Simulation summary

When As2 Ge1 Te4 (Pnma) is calculated with r2SCAN+rVV10, the bulk modulus B is 24.6 GPa. When S5 Sm2 Th1 (Pnma) is calculated with r²SCAN, the bulk modulus B is 76.6 GPa. We ran r²SCAN on Bi5Ge2O12 (C2/m) and found that its bulk modulus B is 106 GPa. When F2 Hg3 S2 (I2_13) is calculated with r²SCAN, the bulk modulus B is 39.6 GPa. When CuNiTe3 (Cmc21) is calculated with r²SCAN, the bulk modulus B is 62.8 GPa. We ran r²SCAN on Ba1 O5 Sm2 Zn1 (Pnma) and found that its bulk modulus B is 132 GPa. We ran r²SCAN on Ca2 Cu1 Ge4 Ru3 (P-4m2) and found that its bulk modulus B is 101 GPa. When Ca1 La4 N4 (I4/m) is calculated with r²SCAN, the bulk modulus B is 80.6 GPa. When La1 Ru1 Y3 (Cm) is calculated with r²SCAN, the bulk modulus B is 35.5 GPa. When N1 O1 Ti2 (P4/mmm) is calculated with r²SCAN, the bulk modulus B is 243 GPa. When Cs2CO3 (Pnma) is calculated with r²SCAN, the bulk modulus B is 22.8 GPa. When Ag1 S3 Sn2 Te1 (R-3m) is calculated with r2SCAN+rVV10, the bulk modulus B is 43.4 GPa. We ran r²SCAN on Ag3 B1 O3 (R-3c) and found that its bulk modulus B is 55.0 GPa. We ran r²SCAN on Ba4 Ga1 Ir1 (C2/c) and found that its bulk modulus B is 18.0 GPa. When Hf1 In1 O6 Ta1 (P-31c) is calculated with r²SCAN, the bulk modulus B is 169 GPa. We ran r²SCAN on La3AgZn (Cmcm) and found that its bulk modulus B is 37.2 GPa. We ran r²SCAN on Ba4 Hf1 N4 (P-1) and found that its bulk modulus B is 55.2 GPa. When Ca9 Mn2 N8 (Cm) is calculated with r²SCAN, the bulk modulus B is 54.3 GPa. We ran r²SCAN on C4 Zr5 (R-3m) and found that its bulk modulus B is 173 GPa. When rhombohedral NaNbO3 (R3c) is calculated with r²SCAN, the bulk modulus B is 119 GPa. Measurements on NaNbO3 (Pbcm) find a bulk modulus of 157.5 GPa (298 K). When La5 Ni1 Te2 (Pbam) is calculated with r2SCAN+rVV10, the bulk modulus B is 47.5 GPa. When BaCa2F8 (C2/m) is calculated with r²SCAN, the bulk modulus B is 56.1 GPa. When Au1 Ga1 Hf6 (Pm-3) is calculated with r²SCAN, the bulk modulus B is 123 GPa.